Compound	Space group	Theory	Result
Cs2Ca3Cl8	C2/m, monoclinic	r2SCAN+rVV10	splitting of the top two valence bands 0.00 eV
Ti5FeRh4	P4/mmm, tetragonal	r²SCAN	Drude plasma energy ħΩ_p 3.77 eV; RMS Fermi velocity 3.39 ×10⁵ m/s; interconnect figure of merit ρλ 12.8 ×10⁻¹⁶ Ω m²; smallest principal plasma frequency 3.73 eV; largest intraband plasma frequency 3.85 eV; product of resistivity and electron mean free path along the most favourable axis 12.3 ×10⁻¹⁶ Ω m²
Co2Ti3Sb(PO4)6	P1, triclinic	r2SCAN+U	electron effective mass mn* (density of states) 14 mₑ; effective density of states for electrons at T = 300 K 1.3e+21 cm⁻³; separation between the lowest conduction band and the next one of the same spin 0.13 eV; E_CBM(opposite spin) − E_CBM 0.00 eV; hole density-of-states effective mass 12 mₑ; valence band effective density of states Nv at 300 K 1.1e+21 cm⁻³
Rb3K2TlCl6	C2/m, monoclinic	r2SCAN with spin–orbit coupling	energy separation of the spin-split valence bands 0.00 meV; k-linear spin-splitting coefficient of the valence band 0.00 eV Å; spin-splitting energy ΔE (CB) 0.00 meV; CB spin-splitting coefficient α 0.00 eV Å